HSE06 run on BaNb2O6 (Pbam) finished: cell volume (Z = 2) = 248.8 Å³
r2SCAN+U run on MgPdV2O6 (P1) finished: cell volume = 108.0 Å³, number of atoms in the cell = 10, volume per atom = 10.80 Å³
r²SCAN run on Si7C (P-43m) finished: cell volume (Z = 1) = 138.4 Å³
r²SCAN run on Si4GeSn3 (Cm) finished: cell volume = 409.0 Å³, number of atoms in the cell = 16
PET-MAD-S 1.6+D3(BJ) (machine-learned potential) run on PoTeSe4 (P2/m) finished: cell volume (Z = 2) = 341.7 Å³
CHGNet 0.3.0 (machine-learned potential) run on CdZnO2 (P4/mmm) finished: cell volume = 48.24 Å³, number of atoms in the cell = 4, volume per atom = 12.06 Å³
r²SCAN run on RuNiGe2 (P21) finished: cell volume = 107.3 Å³, number of formula units Z = 2
PBE run on Au2PbP2 (Cmcm) finished: cell volume = 433.4 Å³, number of formula units Z = 4
r²SCAN run on CaZnF4 (P4/mmm) finished: cell volume (6 atoms) = 70.90 Å³
r2SCAN+rVV10 run on K5CuO2S (P4/mmm) finished: cell volume (9 atoms) = 233.0 Å³
r²SCAN run on CaCo12B6 (R-3m) finished: cell volume (hexagonal axes) = 560.9 Å³, number of formula units Z = 3
r²SCAN run on CsSnO6I (P312) finished: cell volume (9 atoms) = 166.1 Å³
r2SCAN+rVV10 run on K2Ti6O12S (C2/m) finished: cell volume = 1194 Å³, number of atoms in the cell = 84
r2SCAN+D3(BJ) run on ZnO (F-43m) finished: cell volume (8 atoms) = 94.08 Å³
revTPSS run on PrSi (I4_1/amd) finished: cell volume = 386.4 Å³, number of atoms in the cell = 16
PET-OMat-S (machine-learned potential) run on ReFeNi (P3m1) (remark: not the ground state) finished: cell volume = 37.97 Å³, number of formula units Z = 1
PBEsol run on PtNi5Si6 (Pmm2) finished: cell volume (12 atoms) = 142.7 Å³
r²SCAN run on Sc15IrW16N48 (P1) finished: cell volume = 924.8 Å³, number of atoms in the cell = 80, volume per atom = 11.56 Å³
r2SCAN+U+rVV10 run on Pb9Ti5O28 (P-1) finished: cell volume = 517.4 Å³, number of atoms in the cell = 42, volume per atom = 12.32 Å³
r2SCAN+rVV10 run on Pb4SiS6 (Cc) finished: cell volume = 1160 Å³, number of formula units Z = 4, volume per atom = 26.36 Å³
PBEsol run on CeAu2Si2 (I4/mmm) finished: cell volume (Z = 2) = 184.2 Å³, volume per atom = 18.42 Å³
r²SCAN run on Cu2Cr3AsS8 (R-3m) finished: cell volume (hexagonal axes, 42 atoms) = 728.7 Å³
PET-OMAD-S (machine-learned potential) run on In6SeS3 (Pm) finished: cell volume = 241.9 Å³, number of atoms in the cell = 10, volume per atom = 24.19 Å³
r2SCAN+D4 run on CsIO3 (R3m) finished: cell volume (hexagonal axes) = 303.2 Å³, number of atoms in the cell = 15